| crystal | space group | theory | remark | result |
|---|---|---|---|---|
| BaV2O6 | Ccce | r²SCAN+rVV10 | - | magnetic moment per formula unit 0.00 μB |
| OsHBr6 | C2/m | DFT-LDA | - | magnetic moment 0.00 μB/formula unit |
| VOCl | P2/c | SCAN | - | total magnetic moment per formula unit 0.00 μB |
| TiNb3B8 | P6/mmm | r2SCAN meta-GGA | - | magnetic moment 0.00 μB per formula unit |
| Lu(SeO3)F | P21/m | r²SCAN+rVV10 | - | total magnetic moment per formula unit 0.00 μB |
| Li2Nb4O11 | R-3c | r²SCANh | - | magnetic moment 0.00 μB per formula unit |
| Gd2CuSb2 | P63/mmc | r2SCAN meta-GGA | - | magnetic moment 0.00 μB per formula unit |
| MnPt3O7 | R-3 | r²SCAN+U+rVV10 | - | net moment 0.00 μB/formula unit |
| MnBr2 | P-3m1 | r²SCAN+U+rVV10 | - | net magnetic moment 0.00 μB/formula unit |
| SnGeO4 | Cmmm | r2SCAN meta-GGA | - | net magnetic moment 0.00 μB per formula unit |
| SrGeN2 | I-42d | r2SCAN meta-GGA | - | magnetic moment 0.00 μB/formula unit |
| SnTe5 | P2/m | r²SCAN+rVV10 | - | net magnetic moment 0.00 μB per formula unit |
| ZnTiRuO6 | Cmmm | r2SCAN meta-GGA | - | total moment μ_tot 0.00 μB per formula unit |
| PtGa24B7N32 | P1 | r2SCAN meta-GGA | the magnetic order is undecided | total spin moment 1.00 μB/formula unit |
| Ca3Y5As4 | R-3m | r2SCAN meta-GGA | - | net magnetic moment 0.00 μB per formula unit |
| TaCrB2 | Amm2 | r2SCAN meta-GGA | - | magnetic moment 0.00 μB/formula unit |